Calculated properties

| Compound | Space group | Case | Theory | Share of the lattice thermal conductivity that is tunnelling between modes at 300 K by the Boltzmann equation in r2SCAN, with one element's mass changed [%] | Share of the heat-carrying phonons' scattering that is by four-phonon collisions at 300 K by the Boltzmann equation in r2SCAN, with one element's mass changed [%] | Free path beyond which half of the heat is carried at 300 K by the Boltzmann equation in r2SCAN, with one element's mass changed [nm] | Lattice thermal conductivity along a at 300 K by the Boltzmann equation in r2SCAN, with one element's mass changed [W/(m K)] | Lattice thermal conductivity along b at 300 K by the Boltzmann equation in r2SCAN, with one element's mass changed [W/(m K)] | Lattice thermal conductivity along c at 300 K by the Boltzmann equation in r2SCAN, with one element's mass changed [W/(m K)] |
|---|---|---|---|---|---|---|---|---|---|
| BaHfN2 | P4/nmm | temperature: 300, mass of: Ba, mass: 40.0 | Boltzmann equation in r2SCAN, with Ba's mass set to 40 | 3.02 | 7.3 | 22.0 | 9.89 | 9.89 | 4.15 |
| kesterite Ag2ZnGeS4 | I-4 | temperature: 300, mass of: S, mass: 127.6 | Boltzmann equation in r2SCAN+rVV10, with S's mass set to 127.6 | 23.65 | 30.7 | 3.5 | 0.69 | 0.69 | 0.55 |
| 3R-gallium monoselenide | - | temperature: 300, mass of: Ga, mass: 27.0 | Boltzmann equation in r2SCAN+D4, with Ga's mass set to 27 | 0.10 | 9.3 | 101.4 | 35.80 | 35.80 | 2.19 |